Computed values

r2SCAN+rVV10 predicts that a neutral Al vacancy (site 1 of 7) in Co3Ni4Al7 in Pm (28-atom cell) has a N(E) within ~0.4 eV of EF of 0.502 states/eV per atom. r2SCAN+SOC gives a neutral iridium-on-zinc antisite in ZnIr2Sc3 in #123 (24 atoms per supercell) a N(E) within ~0.4 eV of EF of 0.382 states/eV per atom. r2SCAN gives Sn3Hg3Se4Te2 in #12 a N(E) within ~0.4 eV of EF of 0.269 states/eV per atom. PBEsol+SOC predicts that Sc substituting for In in rock-salt InSe in Fm-3m (12.5% Sc) (remark: doubtful: the k-mesh, or the interpolation on it, may be too coarse) has a N(E) within ~0.4 eV of EF of 0.412 states/eV per atom. PBEsol predicts that Al3Co2Mn in #139 has a N(E) within ~0.4 eV of EF of 0.644 states/eV per atom, a spin polarization near EF of -46.90 %, a G_Hill of 110.7 GPa, an isotropic Young's modulus in the Voigt–Reuss–Hill (VRH) scheme of 275.1 GPa, an elastic constant C11 of 357.5 GPa and an elastic constant C12 of 53.51 GPa. HSE06 gives Al5Ni3IrRu in #1 a N(E) within ~0.4 eV of EF of 0.357 states/eV per atom. PBEsol gives tellurium replacing antimony (site 1 of 4) in Al6NAsSb4 in #5 (4.17% Te-doped) a N(E) within ~0.4 eV of EF of 0.132 states/eV per atom. v2-sregTM predicts that a neutral vacant scandium site in HfSc2S4 in #65 (28 atoms per supercell) has a N(E) within ~0.4 eV of EF of 0.349 states/eV per atom. PBEsol predicts that a neutral Ge-on-Sn antisite in AgSn2GeAs4 in I-42m (32-atom cell) has a N(E) within ~0.4 eV of EF of 0.361 states/eV per atom. r2SCAN+D3(BJ) gives Nb3Sn2S5Se5 in P3m1 a N(E) within ~0.4 eV of EF of 0.382 states/eV per atom. r2SCAN+D3(BJ) gives chlorine replacing selenium (next to 2 Ir and 1 Ni) in NiIrSe4 in #12 (1 of 24 replaced) a N(E) within ~0.4 eV of EF of 0.396 states/eV per atom. LDA gives a neutral vacant bismuth site in Bi3Se3O in #176 (28 atoms per supercell) (remark: doubtful) a N(E) within ~0.4 eV of EF of 0.175 states/eV per atom.